Simulation summary

V2W3Mo2 [C2/m]; DFT (r2SCAN); per-atom electron population of the occupied V(3d) states 3.9; normalized first moment of the occupied V 3d projected density of states about EF -1.71 eV; per-atom electron population of the occupied W(5d) states 4.9; normalized first moment of the occupied W 5d projected density of states about EF -2.68 eV; per-atom electron population of the occupied Mo(4d) states 5.3; normalized first moment of the occupied Mo 4d projected density of states about EF -2.72 eV
HgCd3Zn4Te8 [#160]; AK13; me* 0.15 m₀
Ti5Mg3 [#65]; EAM (force field); softest optical mode frequency at q = 0 (negative if unstable) 108.4 1/cm
Cu2CdSnSe2S2 [#5], Li-for-Cd substitution; hybrid DFT (HSE06); (0/-) defect level above the top of the valence band 0.04 eV; (0/-) defect level below the bottom of the conduction band 0.81 eV
BaAl2Ti2O8 [#147], temperature: 300 K; DFT (r2SCAN); frequency at 50% cumulative lattice thermal conductivity for 100 nm grains 92 1/cm; frequency at 90% cumulative lattice thermal conductivity for 100 nm grains 303 1/cm
lutetium stannate [#227], Lu monovacancy; hybrid DFT (HSE06) (remark: further charges may be stable); (3+/2+) defect level above the top of the valence band 0.04 eV; (3+/2+) defect level below the bottom of the conduction band 4.37 eV; (2+/0) defect level above the top of the valence band 0.61 eV; (2+/0) defect level below the bottom of the conduction band 3.80 eV; (0/3-) defect level above the top of the valence band 1.28 eV; (0/3-) defect level below the bottom of the conduction band 3.13 eV
ZnTiAs2O6 [Cm]; DFT (r2SCAN); Frohlich constant for electrons 3.80; polaron binding energy for electrons 294 meV; polaron mass for electrons 10 m₀; mean LO phonon frequency ωLO 72 meV
K2NaInP2 [#72], conduction electrons; r²SCAN with spin–orbit coupling; maximum power factor divided by relaxation time at 300 K 16 ×10¹⁰ W/(m K² s); maximum power factor divided by relaxation time at 600 K 40 ×10¹⁰ W/(m K² s); maximum power factor divided by relaxation time at 900 K 58 ×10¹⁰ W/(m K² s)
Ta2NbSi6 [#21]; DFT (r2SCAN); N(EF) with SOC 0.32 per eV per atom; cohesive energy Ec including the spin-orbit interaction 5.96 eV/atom
FeCo3 [#166]; DFT (PBEsol); softest optical mode frequency at q = 0 (negative if unstable) 101.3 1/cm
NaLi3MnH6 [R-3m]; r²SCAN shifted to the HSE06 gap; calculated excess of the optical onset over the energy gap 0.09 eV; optical absorption edge at 10 μm⁻¹ (direct transitions only) 4.27 eV; coefficient of direct absorption for 589 nm light 0.00 per μm; theoretical maximum power conversion efficiency of a 0.5 μm thick solar cell from direct absorption 5.6 %
Rb2TlInBr4 [#10]; MACE-MPA-0 (machine-learned potential) (remark: without LO-TO splitting); top zone-centre optical mode 86 1/cm